Computed values

Task: estimate the PBEsol result for HfZr2S6 (space group P-3m1).
Answer: volume of the unit cell 165.1 Å³ and number of atoms in the cell 9

Q: What does PET-OMat-S (machine-learned potential) give for orthorhombic Ni₃Ag₂Ga (space group Cmmm, No. 65)?
A: The volume of the unit cell (12 atoms) is 162.6 Å³.

Task: estimate the PET-OMAD-S (machine-learned potential) result for rhombohedral In₂Ga₂N₃Sb (space group R3m, No. 160).
Answer: volume of the unit cell (hexagonal axes, 24 atoms) 407.4 Å³

Q: What does r2SCAN give for orthorhombic La₂PdGa (space group Pmmn, No. 59)?
A: The volume of the unit cell (Z = 4) is 428.5 Å³ and the volume per atom is 26.78 Å³.